formula	symmetry	theory	result
Ag₃AsSe₄	P4̄3m	PBEsol	cell volume (8 atoms) 202.1 Å³; volume per atom 25.26 Å³
TaMoS	P4/nmm	PBE	cell volume (6 atoms) 107.0 Å³; volume per atom 17.84 Å³
Mn₂Sb₂O₇	P3₁21	r2SCAN+U	cell volume (66 atoms) 787.4 Å³; volume per atom 11.93 Å³
GeBiSbSe4	I-4m2	PBEsol	cell volume 364.7 Å³; number of atoms in the cell 14
Na₂YKI₅Br	P1	PBEsol	cell volume (Z = 1) 400.2 Å³
BaS₂	Immm	WC	cell volume 174.2 Å³; number of formula units Z 2
MgZrPd2	P63/mmc	r2SCAN+SOC	cell volume (Z = 2) 142.9 Å³; volume per atom 17.86 Å³
AgAuTe	F4̄3m	r2SCAN	cell volume (12 atoms) 286.7 Å³
MgIn₃	R3̄m	PBE	cell volume (hexagonal axes, 36 atoms) 920.9 Å³
TiPdAl	P63/mmc	PET-OMat-S (machine-learned potential)	cell volume (6 atoms) 92.71 Å³
Ti₂V₂Mn₃Co	R3̄m	r2SCAN	cell volume (hexagonal axes, Z = 3) 328.8 Å³; volume per atom 13.70 Å³
ZnBi	Pbca	PET-OMAD-S (machine-learned potential)	cell volume 419.6 Å³; number of atoms in the cell 16
Zn₂SSe	P3m1	Stillinger-Weber (force field)	cell volume 170.6 Å³; number of formula units Z 2
FrK₂Ag₃Sb₂	R3̄m	PET-MAD-S 1.6 (machine-learned potential)	cell volume (hexagonal axes, Z = 3) 810.6 Å³
Ac3Co2NbO9	P21/c	r2SCAN+U	cell volume 804.0 Å³; number of formula units Z 4
Ag₆AsPO₈	P23	PBEsol	cell volume (Z = 1) 219.6 Å³
IrAlF₆	R3̄	PBEsol	cell volume (hexagonal axes, 24 atoms) 275.5 Å³; volume per atom 11.48 Å³
ordered WTiGe₁.₅Si₂.₅	P4mm	LDA	cell volume (12 atoms) 167.1 Å³
BaAg2Sn3	P6/mmm	MS-PBEl	cell volume (Z = 1) 161.4 Å³
CdCo₂O₄	Pmmn	PBE	cell volume 307.4 Å³; number of formula units Z 4
α-Ga4GeO8	C2/m	GFN1-xTB (tight binding)	cell volume 299.5 Å³; number of atoms in the cell 26
V₂WB₆	P6/mmm	r2SCAN	cell volume (Z = 1) 72.99 Å³
LuAgPF	R3m	SevenNet-l3i5+D3(BJ) (machine-learned potential)	cell volume (hexagonal axes, Z = 3) 193.0 Å³
Er5Si3	P63/mcm	r2SCAN	cell volume 376.5 Å³; number of formula units Z 2